crystal  space group  functional  result
Zr3(AsO4)4(O2)2  P-1  r²SCAN  volume of the unit cell (27 atoms) 433.9 Å³
L10 TaIr  -  r²SCAN  volume of the unit cell 31.81 Å³; number of atoms in the cell 2
Nb₂MoS₂Se₄  P3m1, No. 156  r²SCAN+rVV10  volume of the unit cell 192.9 Å³; number of formula units Z 1
ZnCdSe2  Cm  PBEsol  volume of the unit cell 402.0 Å³; number of atoms in the cell 16
ordered Mg₀.₅Cd₀.₅Ag  P4/mmm, No. 123  HISS  volume of the unit cell (4 atoms) 75.01 Å³
Fr₂Pd₂Br₃Cl₃  R3̄m, No. 166  PET-MAD-S 1.6 (machine-learned potential)  volume of the unit cell (hexagonal axes) 823.3 Å³; number of formula units Z 3
SnO₂  P3₁21, No. 152  PBE  volume of the unit cell (9 atoms) 157.3 Å³; volume per atom 17.48 Å³
La₅Ag  P4/mmm, No. 123  r²SCAN  volume of the unit cell 209.5 Å³; number of atoms in the cell 6
NbMoSe₃Te  Imm2, No. 44  rev-vdW-DF2  volume of the unit cell (24 atoms) 538.0 Å³; volume per atom 22.42 Å³
ordered InSb₀.₇₅As₀.₂₅  P3m1, No. 156  PBEsol  volume of the unit cell (8 atoms) 263.8 Å³; volume per atom 32.98 Å³
spinel ZnCr₂O₄  -  r²SCAN  volume of the unit cell 575.1 Å³; number of formula units Z 8
calcite-type CrBO₃  -  r²SCAN+U  volume of the unit cell (hexagonal axes, 30 atoms) 260.4 Å³; volume per atom 8.680 Å³